| crystal | space group | case | functional | result |
|---|---|---|---|---|
| La5SbSe4 | I4/mmm | - | r2SCAN+rVV10 | Bader volume averaged over La sites 23.8 Å3; Bader volume averaged over Sb sites 40.2 Å3; Bader volume averaged over Se sites 33.9 Å3 |
| AgHg2Pd5(112) surface | I4/mmm | - | DFT-r2SCAN | work function φ 4.74 eV |
| CuF6Nb | Fm-3m | - | DFT-r2SCAN | shear modulus of elasticity 7.9 GPa; Young's modulus 22.6 GPa; Poisson's ratio 0.43; crystallographic density Dx 3.34 g cm⁻³; B 50.4 GPa; universal elastic anisotropy index 1.3 |
| MgHgO2 | R-3m | (01-12) surface, ending in O over MgHg, from the bulk band edges | DFT-r2SCAN | CBM depth below vacuum 3.68 eV |